* Y13Sc3 (space group Amm2, No. 38): DFT-r2SCAN plasma frequency 2.27 eV, rms electron group velocity at E_F 2.73 ×10⁵ m/s, figure of merit ρ_0λ 28.0 ×10⁻¹⁶ Ω m², lowest plasma frequency ω_p 2.15 eV, ω_p,max 2.48 eV, resistivity × MFP along the best axis 23.2 ×10⁻¹⁶ Ω m²
* Na2PaPuSe4 (space group P2/m, No. 10): r2SCAN+rVV10 plasma frequency 0.84 eV, rms electron group velocity at E_F 1.36 ×10⁵ m/s, figure of merit ρ_0λ 102 ×10⁻¹⁶ Ω m², lowest plasma frequency ω_p 0.48 eV, ω_p,max 1.18 eV, resistivity × MFP along the best axis 49.4 ×10⁻¹⁶ Ω m²
* Ti2Zn5Ge (space group Pbam, No. 55): DFT-r2SCAN plasma frequency 3.88 eV, rms electron group velocity at E_F 4.58 ×10⁵ m/s, figure of merit ρ_0λ 17.2 ×10⁻¹⁶ Ω m², lowest plasma frequency ω_p 3.49 eV, ω_p,max 4.43 eV, resistivity × MFP along the best axis 13.3 ×10⁻¹⁶ Ω m²
* Cu3NiSe4 (space group I-42m): DFT-r2SCAN plasma frequency 2.88 eV, rms electron group velocity at E_F 3.00 ×10⁵ m/s, figure of merit ρ_0λ 19.1 ×10⁻¹⁶ Ω m², lowest plasma frequency ω_p 2.54 eV, ω_p,max 3.03 eV, resistivity × MFP along the best axis 17.3 ×10⁻¹⁶ Ω m²
* ZnGa8Al2 (space group C2/m, No. 12): DFT-r2SCAN plasma frequency 7.87 eV, rms electron group velocity at E_F 11.0 ×10⁵ m/s, figure of merit ρ_0λ 9.28 ×10⁻¹⁶ Ω m², lowest plasma frequency ω_p 7.12 eV, ω_p,max 8.48 eV, resistivity × MFP along the best axis 8.26 ×10⁻¹⁶ Ω m²
* YPt6Ga (space group P4/mmm, No. 123): DFT-r2SCAN plasma frequency 4.30 eV, rms electron group velocity at E_F 4.00 ×10⁵ m/s, figure of merit ρ_0λ 12.2 ×10⁻¹⁶ Ω m², lowest plasma frequency ω_p 4.21 eV, ω_p,max 4.34 eV, resistivity × MFP along the best axis 12.0 ×10⁻¹⁶ Ω m²
* Ag5Au4Sn (space group C2/m): DFT-r2SCAN plasma frequency 6.87 eV, rms electron group velocity at E_F 10.7 ×10⁵ m/s, figure of merit ρ_0λ 11.7 ×10⁻¹⁶ Ω m², lowest plasma frequency ω_p 6.29 eV, ω_p,max 7.35 eV, resistivity × MFP along the best axis 9.81 ×10⁻¹⁶ Ω m²
* Hg4CdF12 (space group I4/mmm, No. 139): DFT-r2SCAN plasma frequency 2.30 eV, rms electron group velocity at E_F 3.30 ×10⁵ m/s, figure of merit ρ_0λ 32.6 ×10⁻¹⁶ Ω m², lowest plasma frequency ω_p 1.75 eV, ω_p,max 3.12 eV, resistivity × MFP along the best axis 20.1 ×10⁻¹⁶ Ω m²
* CaPd3Sn2 (space group Pnma, No. 62): DFT-r2SCAN plasma frequency 3.74 eV, rms electron group velocity at E_F 5.05 ×10⁵ m/s, figure of merit ρ_0λ 19.2 ×10⁻¹⁶ Ω m², lowest plasma frequency ω_p 2.50 eV, ω_p,max 5.06 eV, resistivity × MFP along the best axis 11.4 ×10⁻¹⁶ Ω m²
* CuAl (space group P2_13, No. 198): DFT-r2SCAN plasma frequency 4.54 eV, rms electron group velocity at E_F 6.86 ×10⁵ m/s, figure of merit ρ_0λ 17.9 ×10⁻¹⁶ Ω m²
* Mo2CuGa5 (space group Cmmm, No. 65): DFT-r2SCAN plasma frequency 1.89 eV, rms electron group velocity at E_F 4.65 ×10⁵ m/s, figure of merit ρ_0λ 65.2 ×10⁻¹⁶ Ω m², lowest plasma frequency ω_p 1.74 eV, ω_p,max 2.09 eV, resistivity × MFP along the best axis 60.5 ×10⁻¹⁶ Ω m²
* Ti4GaSi (space group P4/mcc, No. 124): DFT-r2SCAN plasma frequency 2.97 eV, rms electron group velocity at E_F 2.77 ×10⁵ m/s, figure of merit ρ_0λ 16.6 ×10⁻¹⁶ Ω m², lowest plasma frequency ω_p 2.63 eV, ω_p,max 3.55 eV, resistivity × MFP along the best axis 11.2 ×10⁻¹⁶ Ω m²
* Cu6Zn8Ge (space group R-3, No. 148): DFT-r2SCAN plasma frequency 5.88 eV, rms electron group velocity at E_F 8.66 ×10⁵ m/s, figure of merit ρ_0λ 13.2 ×10⁻¹⁶ Ω m², lowest plasma frequency ω_p 5.16 eV, ω_p,max 6.22 eV, resistivity × MFP along the best axis 12.3 ×10⁻¹⁶ Ω m²
* NbV2WMo5 (space group Cmc2_1, No. 36): DFT-r2SCAN plasma frequency 6.22 eV, rms electron group velocity at E_F 6.81 ×10⁵ m/s, figure of merit ρ_0λ 9.30 ×10⁻¹⁶ Ω m², lowest plasma frequency ω_p 5.84 eV, ω_p,max 6.80 eV, resistivity × MFP along the best axis 7.92 ×10⁻¹⁶ Ω m²
* Sc4PBr6 (space group Pbam, No. 55): r2SCAN+rVV10 plasma frequency 1.19 eV, rms electron group velocity at E_F 2.77 ×10⁵ m/s, figure of merit ρ_0λ 101 ×10⁻¹⁶ Ω m², lowest plasma frequency ω_p 0.29 eV, ω_p,max 2.02 eV, resistivity × MFP along the best axis 35.5 ×10⁻¹⁶ Ω m²
* Nb2W (space group Fmmm, No. 69): DFT-r2SCAN plasma frequency 7.71 eV, rms electron group velocity at E_F 6.35 ×10⁵ m/s, figure of merit ρ_0λ 5.88 ×10⁻¹⁶ Ω m², lowest plasma frequency ω_p 7.30 eV, ω_p,max 8.34 eV, resistivity × MFP along the best axis 5.26 ×10⁻¹⁶ Ω m²